Calculated properties

Calculations on cubic Br6 Ge1 Mg1 Rb2 (#225) with r²SCAN+rVV10 yield a closest Mg–Br contact distance of 2.65 Å, a closest Ge–Br contact distance of 2.75 Å and a closest Rb–Br contact distance of 3.81 Å.
Calculations on orthorhombic Co1 Ir1 Nb1 Ru1 (#47) (biaxially strained by +1.6% in the (001) plane) with vdW-DF-C09 yield a D(E) averaged from about 0.2 eV below to about 0.2 eV above E$_{F}$ of 0.840 states/eV per atom, a Fermi velocity averaged over the Fermi surface of 4.154 10⁵ m/s, an elastic strain energy of 9.512 meV/atom and an average in-plane stress (tensile positive) of 6.738 GPa.
With rVV10, we obtain for triclinic C$_{16}$H$_{10}$ZnN$_{4}$O$_{2}$ (#2) (uniaxially strained by +1.2% along [100]) a calculated direct band gap of 2.428 eV.
With OFR2, we obtain for monoclinic Ti1 V5 (#12) a cell volume per atom of 13.7 A^3/atom.
With DFT (r2SCAN), we obtain for tetragonal Ca1 Pt2 Sc1 Zr1 (#119) a perceptual lightness L* of 73, a CIELAB a* of -7, a CIELAB b* of 11 and a C* value in CIELAB color space of 13.
With DFT (r2SCAN), we obtain for hexagonal F3 Np1 (#194) a saturation magnetization of 0.87 T.
With DFT (LDA), we obtain for tetragonal In1 Pb2 (#139) a frequency of the lowest Γ-point optical mode (negative values denote imaginary frequencies) of 22.78 1/cm.
With DFT (r2SCAN), we obtain for monoclinic ordered TaW$_{2.5}$Mo$_{2.5}$ (#12) a plasma frequency ω$_{p}$ of 6.35 eV, a Fermi velocity v$_{F}$ (rms) of 7.94 ×10⁵ m/s, a ρ·λ of 10.4 ×10⁻¹⁶ Ω m², a lowest plasma frequency ω$_{p}$ of 6.03 eV, a maximum plasma frequency of 6.61 eV and a best-axis ρλ of 9.60 ×10⁻¹⁶ Ω m².